When tetragonal SrPt2Zn2 (#139) is calculated with a learned potential, on a structure that the potential relaxed and DFT didn't, the mean atomic volume of the structure optimised with a machine-learned potential and not with DFT is 19.49 Å³ per atom, the formation energy from a machine-learning potential on its own relaxed structure without DFT relaxation is -0.639 eV/atom and the energy relative to competing phases from a machine-learning potential, on a geometry optimized with the potential but not with DFT is 43 meV per atom.
We ran a learned potential, on a structure that the potential relaxed and DFT didn't on RbMnF5 (P4/mmm) and found that its mean atomic volume of the structure optimised with a machine-learned potential and not with DFT is 16.28 Å³ per atom, its formation energy from a machine-learning potential on its own relaxed structure without DFT relaxation is -2.632 eV/atom and its energy relative to competing phases from a machine-learning potential, on a geometry optimized with the potential but not with DFT is 60 meV per atom.
We ran a learned potential, on a structure that the potential relaxed and DFT didn't on Zr3Be3SiB2 (P-62m) and found that its mean atomic volume of the structure optimised with a machine-learned potential and not with DFT is 12.49 Å³ per atom, its formation energy from a machine-learning potential on its own relaxed structure without DFT relaxation is -0.669 eV/atom and its energy relative to competing phases from a machine-learning potential, on a geometry optimized with the potential but not with DFT is 44 meV per atom.
We ran a learned potential, on a structure that the potential relaxed and DFT didn't on rhombohedral Be8AlC4N (#160) and found that its mean atomic volume of the structure optimised with a machine-learned potential and not with DFT is 7.24 Å³ per atom, its formation energy from a machine-learning potential on its own relaxed structure without DFT relaxation is -0.484 eV/atom and its energy relative to competing phases from a machine-learning potential, on a geometry optimized with the potential but not with DFT is 48 meV per atom.
We ran a learned potential, on a structure that the potential relaxed and DFT didn't on monoclinic LiAg2NiSbO5 (#12) and found that its mean atomic volume of the structure optimised with a machine-learned potential and not with DFT is 12.45 Å³ per atom, its formation energy from a machine-learning potential on its own relaxed structure without DFT relaxation is -1.263 eV/atom and its energy relative to competing phases from a machine-learning potential, on a geometry optimized with the potential but not with DFT is 15 meV per atom.
We ran a learned potential, on a structure that the potential relaxed and DFT didn't on rhombohedral Y2CoRuO6 (#146) and found that its mean atomic volume of the structure optimised with a machine-learned potential and not with DFT is 11.82 Å³ per atom, its formation energy from a machine-learning potential on its own relaxed structure without DFT relaxation is -2.515 eV/atom and its energy relative to competing phases from a machine-learning potential, on a geometry optimized with the potential but not with DFT is 92 meV per atom.
When orthorhombic La2CeO5 (#55) is calculated with a learned potential, on a structure that the potential relaxed and DFT didn't, the mean atomic volume of the structure optimised with a machine-learned potential and not with DFT is 14.35 Å³ per atom, the formation energy from a machine-learning potential on its own relaxed structure without DFT relaxation is -3.756 eV/atom and the energy relative to competing phases from a machine-learning potential, on a geometry optimized with the potential but not with DFT is 19 meV per atom.
We ran a learned potential, on a structure that the potential relaxed and DFT didn't on Na5AuBi4 (P4/mmm) and found that its mean atomic volume of the structure optimised with a machine-learned potential and not with DFT is 26.34 Å³ per atom, its formation energy from a machine-learning potential on its own relaxed structure without DFT relaxation is -0.324 eV/atom and its energy relative to competing phases from a machine-learning potential, on a geometry optimized with the potential but not with DFT is 52 meV per atom.
We ran a learned potential, on a structure that the potential relaxed and DFT didn't on trigonal KNa4Bi (#164) and found that its mean atomic volume of the structure optimised with a machine-learned potential and not with DFT is 33.81 Å³ per atom, its formation energy from a machine-learning potential on its own relaxed structure without DFT relaxation is -0.206 eV/atom and its energy relative to competing phases from a machine-learning potential, on a geometry optimized with the potential but not with DFT is 111 meV per atom.